Calculated properties

## ZrSe5 (zirconium selenide) (Cmcm, no. 63)
PET-OMAD-S+D3(BJ) (machine-learned potential) results
Voigt–Reuss–Hill shear modulus: 18.38 GPa
E_Hill: 47.47 GPa
Poisson's ratio (Voigt–Reuss–Hill average): 0.291

## intermetallic Sr4Ag3AuBi4 (P-43m, no. 215)
SevenNet-l3i5 (machine-learned potential) results
Voigt–Reuss–Hill shear modulus: 8.11 GPa
E_Hill: 22.91 GPa
highest Γ-point phonon frequency of the simulation cell: 117.2 1/cm
ΔE_mix vs. F-43m SrAuBi and F-43m SrAgBi: -9.244 meV atom⁻¹
Poisson's ratio (Voigt–Reuss–Hill average): 0.412
polycrystalline longitudinal elastic wave velocity v_l: 2.672 km s⁻¹

## Zn2Hg2Se3S (Pm)
SevenNet-0 (machine-learned potential) results
Voigt–Reuss–Hill shear modulus: 15.06 GPa
E_Hill: 40.93 GPa
Poisson's ratio (Voigt–Reuss–Hill average): 0.359
polycrystalline longitudinal elastic wave velocity v_l: 3.282 km s⁻¹
transverse elastic wave velocity in the polycrystal: 1.540 km s⁻¹
elastic-constant Debye temperature T_D: 173.8 K

## Ga2TeSe (P3m1), P3m1 order with 33% unlike pairs
MACE-MPA-0+D3(BJ) (machine-learned potential) results
Voigt–Reuss–Hill shear modulus: 18.70 GPa
E_Hill: 47.11 GPa
highest Γ-point phonon frequency of the simulation cell: 265.8 1/cm
total energy with respect to the P-6m2 configuration with 33% unlike-atom pairs: 3.544 meV atom⁻¹
Poisson's ratio (Voigt–Reuss–Hill average): 0.260